Computed values

Task: estimate the DFT-PBEsol result for TiBiFe2O6 (space group R3) (remark: not the ground state).
Answer: unit-cell volume (hexagonal axes, 30 atoms) 343.9 Å³

Task: estimate the DFT-PBEsol result for HgZnSTe (space group P3m1).
Answer: unit-cell volume 213.2 Å³ and number of atoms in the cell 8